Computed values

Calculations on RbCoFeCl6 (C2) with r2SCAN+U+rVV10 shifted to the HSE06 gap yield a static refractive index n(0) of 1.81, a clamped-ion dielectric permittivity ε(∞) of 3.26, a real part of the complex refractive index at 589 nm of 1.89, a long-wavelength Δn of 0.042, a Δn at 589 nm of 0.066 and an Abbe number V_d of 10. With r2SCAN shifted to the HSE06 gap, we obtain for Cu2MnHfS4 (I-42m) a static refractive index n(0) of 2.62, a clamped-ion dielectric permittivity ε(∞) of 6.84, a real part of the complex refractive index at 589 nm of 2.86, a long-wavelength Δn of 0.062, a Δn at 589 nm of 0.087 and an E_onset (direct absorption, α = 1/μm) of 2.82 eV. Calculations on InIrSe₃ (R3̄, rhombohedral) with r2SCAN+rVV10 shifted to the HSE06 gap yield a static refractive index n(0) of 3.61, a clamped-ion dielectric permittivity ε(∞) of 13.1, a real part of the complex refractive index at 589 nm of 3.18, a long-wavelength Δn of 0.211, a Δn at 589 nm of 1.463 and an E_onset (direct absorption, α = 1/μm) of 1.14 eV. Calculations on molybdenum pentafluoride (Pbcm, orthorhombic) with r2SCAN+U+rVV10 shifted to the HSE06 gap yield a static refractive index n(0) of 1.66, a clamped-ion dielectric permittivity ε(∞) of 2.74, a real part of the complex refractive index at 589 nm of 1.69, a long-wavelength Δn of 0.052, a Δn at 589 nm of 0.052 and an E_onset (direct absorption, α = 1/μm) of 2.92 eV.